{"compound": "rhombohedral SrNi2Cu", "space_group": "R3m", "method": "DFT-r2SCAN", "unit cell volume (hexagonal axes) [Å³]": 221.6, "number of formula units Z": 3}